First-principles data

a learned potential, harmonic, on a structure that the potential relaxed and DFT didn't gives LaP$_3$O$_9$ (space group C2/m) a lowest zone-center optical phonon frequency (MLIP, imaginary shown as negative) of -30 cm^-1, an ω$_{max}$(Γ) (MLIP, no LO-TO splitting) of 1288 cm^-1, a lowest phonon frequency at cell-doubling wavevectors from a machine-learning potential (negative if imaginary) of -37 cm^-1, an imaginary soft-mode frequency from an ML potential (most negative value, 0 if none) of -39 cm^-1 and a highest phonon wavenumber calculated with a machine-learning force field of 1380 cm^-1.